Within r2SCAN+rVV10 with HSE06 band edges, Ge_La in La3CuGeSe7 [P63] (in the growth that favours it most) (remark: further charges may be stable) is found to have a formation energy at the VBM for charge state 0 of 1.70 eV and a formation energy at the VBM for charge state -1 of 1.80 eV.
Se_i in ordered Mg0.5Cd0.5Se [P3m1] (in the growth that favours it most) was studied in r2SCAN+rVV10 with HSE06 band edges, where its formation energy at the VBM for charge state +2 equals 0.85 eV, its formation energy at the VBM for charge state +1 equals 1.11 eV, its formation energy at the VBM for charge state 0 equals 1.53 eV and its formation energy at the VBM for charge state -2 equals 5.68 eV.
Li_Zn in ZnAlAsS [R3m] (in the growth that favours it most) was studied in r2SCAN with HSE06 band edges (remark: further charges may be stable), where its formation energy at the VBM for charge state 0 equals 1.06 eV and its formation energy at the VBM for charge state -1 equals 1.41 eV.
In vacancy in delafossite AgInO2 [R-3m] (in equilibrium with the phases into which the crystal would decompose) was studied in r2SCAN with HSE06 band edges, where its formation energy at the VBM for charge state +1 equals 5.96 eV, its formation energy at the VBM for charge state -2 equals 6.73 eV and its formation energy at the VBM for charge state -3 equals 7.87 eV.
Within r2SCAN+rVV10 with HSE06 band edges, Sr on Ag's site in AgZnInTe3 [Cm] (in the growth that favours it most) is found to have a formation energy at the VBM for charge state +1 of 1.23 eV, a formation energy at the VBM for charge state 0 of 2.24 eV and a formation energy at the VBM for charge state -1 of 3.74 eV.
Within r2SCAN with HSE06 band edges, Sc_V in scheelite ScVO4 (in the growth that favours it most) (remark: further charges may be stable) is found to have a formation energy at the VBM for charge state 0 of 3.59 eV and a formation energy at the VBM for charge state -2 of 6.20 eV.
Eu on Pb's site in Pb3ZrTi2O9 [Pmm2] (site 1a at 0 0 0, in the growth that favours it most) was studied in r2SCAN with HSE06 band edges, where its formation energy at the VBM for charge state +1 equals -1.58 eV and its formation energy at the VBM for charge state 0 equals 0.14 eV.
Ni_Bi in Sr2Bi2O2Se3 [C2/m] (in the growth that favours it most) was studied in r2SCAN with HSE06 band edges (remark: further charges may be stable), where its formation energy at the VBM for charge state -1 equals 1.63 eV, its formation energy at the VBM for charge state -2 equals 2.96 eV and its formation energy at the VBM for charge state -3 equals 4.83 eV.
Within r2SCAN with HSE06 band edges, N_Se in YSc3Se6 [P21/m] (site 2e at 0.45 0.25 0.11, in the growth that favours it most) is found to have a formation energy at the VBM for charge state 0 of 1.78 eV and a formation energy at the VBM for charge state -1 of 1.81 eV.
Within r2SCAN+rVV10 with HSE06 band edges, H_i in CaAs [P-62m] (in the growth that favours it most) is found to have a formation energy at the VBM for charge state +1 of 1.28 eV, a formation energy at the VBM for charge state 0 of 0.81 eV and a formation energy at the VBM for charge state -1 of 0.86 eV.
Within r2SCAN with HSE06 band edges, F_O in YAlO3 [Pnma] (site 8d at 0.21 0.54 0.71, in the growth that favours it most) is found to have a formation energy at the VBM for charge state +1 of -3.60 eV, a formation energy at the VBM for charge state 0 of 2.90 eV and a formation energy at the VBM for charge state -1 of 10.06 eV.
O_i in Ba3(AsO4)2 [R-3m] (in the growth that favours it most) was studied in r2SCAN with HSE06 band edges (remark: further charges may be stable), where its formation energy at the VBM for charge state +1 equals 1.16 eV, its formation energy at the VBM for charge state 0 equals 2.62 eV, its formation energy at the VBM for charge state -1 equals 5.57 eV and its formation energy at the VBM for charge state -2 equals 8.68 eV.
Li_Zn in ordered Cd0.5Zn0.5Te [P3m1] (in the growth that favours it most) was studied in r2SCAN+rVV10 with HSE06 band edges, where its formation energy at the VBM for charge state 0 equals 0.59 eV and its formation energy at the VBM for charge state -1 equals 0.67 eV.
Zn_Ba in BaZn2(PO4)2 [P21/c] (in the growth that favours it most) was studied in r2SCAN with HSE06 band edges, where its formation energy at the VBM for charge state 0 equals 1.39 eV, its formation energy at the VBM for charge state -1 equals 6.29 eV and its formation energy at the VBM for charge state -2 equals 10.88 eV.
P_Se in BiSe2 [C2/m] (site 4i at 0.39 0 0.93, in the growth that favours it most) was studied in r2SCAN+rVV10 with HSE06 band edges, where its formation energy at the VBM for charge state +3 equals 0.48 eV, its formation energy at the VBM for charge state +2 equals 1.42 eV, its formation energy at the VBM for charge state +1 equals 1.59 eV and its formation energy at the VBM for charge state -1 equals 2.00 eV.
Interstitial V in AlVO4 [C2/m] (in the growth that favours it most) was studied in r2SCAN with HSE06 band edges (remark: further charges may be stable), where its formation energy at the VBM for charge state +4 equals -5.98 eV, its formation energy at the VBM for charge state +3 equals -4.73 eV, its formation energy at the VBM for charge state +2 equals -2.46 eV, its formation energy at the VBM for charge state +1 equals 0.10 eV and its formation energy at the VBM for charge state 0 equals 3.15 eV.
Al_Zn in ZnSnSbAs [Cc] (in the growth that favours it most) was studied in r2SCAN+rVV10 with HSE06 band edges, where its formation energy at the VBM for charge state +1 equals 0.29 eV and its formation energy at the VBM for charge state 0 equals 0.80 eV.
Al on Zr's site in Sr2Zr3O8 [C2/m] (site 2a at 0 0 0, in the growth that favours it most) was studied in r2SCAN with HSE06 band edges (remark: further charges may be stable), where its formation energy at the VBM for charge state +1 equals 0.86 eV, its formation energy at the VBM for charge state 0 equals 2.11 eV and its formation energy at the VBM for charge state -1 equals 3.52 eV.
H_i in LaY7O12 [C2/c] (in the growth that favours it most) was studied in r2SCAN with HSE06 band edges (remark: further charges may be stable), where its formation energy at the VBM for charge state +1 equals -1.96 eV and its formation energy at the VBM for charge state -1 equals 4.58 eV.
V_Hg in ordered Mg0.5Hg0.5SiP2 [I-4] (in the growth that favours it most) was studied in r2SCAN with HSE06 band edges (remark: further charges may be stable), where its formation energy at the VBM for charge state +4 equals 1.45 eV, its formation energy at the VBM for charge state +2 equals 1.95 eV, its formation energy at the VBM for charge state 0 equals 2.72 eV, its formation energy at the VBM for charge state -1 equals 3.19 eV and its formation energy at the VBM for charge state -2 equals 3.92 eV.
N_O in tetragonal β-Bi2O3 (site 4d at 0 0.5 0.4, in the growth that favours it most) was studied in r2SCAN with HSE06 band edges, where its formation energy at the VBM for charge state +3 equals -0.23 eV, its formation energy at the VBM for charge state +2 equals 0.54 eV, its formation energy at the VBM for charge state 0 equals 3.45 eV and its formation energy at the VBM for charge state -1 equals 4.49 eV.
In_Cd in ordered Cd0.125Zn0.875Se [F-43m] (in the growth that favours it most) was studied in r2SCAN with HSE06 band edges (remark: further charges may be stable), where its formation energy at the VBM for charge state +1 equals -1.35 eV and its formation energy at the VBM for charge state 0 equals 0.84 eV.
Sn_Ti in TiSnO3 [P21/m] (in the growth that favours it most) was studied in r2SCAN+rVV10 with HSE06 band edges (remark: further charges may be stable), where its formation energy at the VBM for charge state 0 equals 0.68 eV.
Within r2SCAN with HSE06 band edges, Li_Cd in ordered CdSn0.5Si0.5P2 [I-4] (site 2c at 0 0.5 0.25, in the growth that favours it most) is found to have a formation energy at the VBM for charge state +1 of 1.69 eV, a formation energy at the VBM for charge state 0 of 1.23 eV and a formation energy at the VBM for charge state -1 of 1.26 eV.
Within r2SCAN with HSE06 band edges, V_B in chalcopyrite CuBSe2 [I-42d] (in the growth that favours it most) is found to have a formation energy at the VBM for charge state -3 of 3.55 eV.
Within r2SCAN with HSE06 band edges, Al_Ti in SrTiO3 [R-3c] (in the growth that favours it most) (remark: further charges may be stable; By its imaginary polar vibration the perfect crystal would distort at 0 K, and these numbers are for the undistorted form) is found to have a formation energy at the VBM for charge state -1 of 1.47 eV.
Sn_In in CuAu-ordered CuInS2 [P-4m2] (in the growth that favours it most) was studied in r2SCAN with HSE06 band edges, where its formation energy at the VBM for charge state +1 equals -0.30 eV, its formation energy at the VBM for charge state 0 equals 0.80 eV and its formation energy at the VBM for charge state -1 equals 2.17 eV.
Zr_La in LaTa3O9 [C2/m] (in the growth that favours it most) was studied in r2SCAN with HSE06 band edges (remark: further charges may be stable), where its formation energy at the VBM for charge state +1 equals -1.78 eV and its formation energy at the VBM for charge state 0 equals 2.01 eV.
La_Mg in MgO (in the growth that favours it most) was studied in r2SCAN with HSE06 band edges (remark: further charges may be stable), where its formation energy at the VBM for charge state +1 equals -0.82 eV.
Within r2SCAN with HSE06 band edges, S_O in ZnInGaO4 [R3m] (site 3a at 0 0 0.36, in the growth that favours it most) (remark: further charges may be stable) is found to have a formation energy at the VBM for charge state +4 of -2.01 eV, a formation energy at the VBM for charge state +3 of -0.88 eV, a formation energy at the VBM for charge state +2 of -0.35 eV, a formation energy at the VBM for charge state +1 of 0.46 eV and a formation energy at the VBM for charge state 0 of 1.41 eV.
Li_Hg in CuHg2AlS4 [I-4] (site 2c at 0 0.5 0.25, in the growth that favours it most) was studied in r2SCAN with HSE06 band edges, where its formation energy at the VBM for charge state 0 equals 0.84 eV and its formation energy at the VBM for charge state -1 equals 0.89 eV.
Mn on Sn's site in Be2SnGeP4 [I-4] (in the growth that favours it most) was studied in r2SCAN with HSE06 band edges, where its formation energy at the VBM for charge state -1 equals 1.92 eV and its formation energy at the VBM for charge state -2 equals 3.03 eV.